First-principles data

formula; symmetry; functional; result
AgCd2CoF8; Cmmm; r2SCAN+U; "unit cell volume 339.6 Å³; number of atoms in the cell 24"
LaNa3O3; Pm-3m; r²SCAN; "conventional cell volume 115.1 Å³; number of atoms in the cell 7"
C4H5N3O5; P-1; rVV10; cell volume (34 atoms) 322.3 Å³
Li3Ba2NbN4; C2/c; r2SCANh; unit cell volume (Z = 4) 613.2 Å³
AgCl12Nb2; P-1; r2SCAN+D3(BJ)-ATM; cell volume V (15 atoms) 381.5 Å³
BeOsTa; P-62m; r²SCAN; "conventional cell volume 127.0 Å³; number of atoms in the cell 9"
AgPdO2; P2/m; r²SCAN; "unit cell volume 105.6 Å³; number of formula units Z 2; volume per atom 13.20 Å³"
AgAl5MoW; P4/mmm; r²SCAN; "unit cell volume 122.2 Å³; number of atoms in the cell 8"
AgIn2Y2; C2/m; r²SCAN; "conventional cell volume 511.2 Å³; number of atoms in the cell 20"
η-AuSn4; Ccce; OFR2; "volume of the conventional unit cell 495.6 Å³; number of formula units Z 4"
B4 MgSe; -; r2SCAN+D3(BJ); cell volume (4 atoms) 103.0 Å³
B2NbTi; Amm2; r²SCAN; "unit-cell volume 87.92 Å³; number of formula units Z 2"
CaGa4; I4/mmm; PET-MAD-S 1.6 (machine-learned potential); "volume of the unit cell 199.3 Å³; number of atoms in the cell 10"
ZrTa2C2; Immm; HSE; "volume of the unit cell 138.4 Å³; number of formula units Z 2"
CdMg2Ti; P4/mmm; SevenNet-0 (machine-learned potential); "cell volume 81.41 Å³; number of atoms in the cell 4"
HgTe; F-43m; r²SCAN; "unit cell volume 284.0 Å³; number of formula units Z 4"
Rb3LiPu2O6; C2/m; r²SCAN; cell volume V (24 atoms) 410.2 Å³
As7Co9Mg5; P-6; PET-OMat-S (machine-learned potential); "unit cell volume (21 atoms) 297.0 Å³; volume per atom 14.14 Å³"
LaCuTa2O7; I-4m2; GGA-PBE; "unit-cell volume 300.2 Å³; number of formula units Z 2; volume per atom 13.64 Å³"
Ag2BGaS4; I-4; r²SCAN; "unit cell volume (Z = 2) 300.3 Å³; volume per atom 18.77 Å³"
Ag3C6CsK2; C2/m; HSE; "cell volume V 652.0 Å³; number of atoms in the cell 24"
As4Ca4FKNa4O16; P1; r²SCAN; "cell volume V 402.6 Å³; number of atoms in the cell 30; volume per atom 13.42 Å³"
BaHfS2Se; P4/mmm; r2SCAN+rVV10; "cell volume 129.0 Å³; number of formula units Z 1"
In6Sc5; P4/mmm; GGA-PBEsol; "volume of the unit cell (Z = 1) 244.0 Å³; volume per atom 22.18 Å³"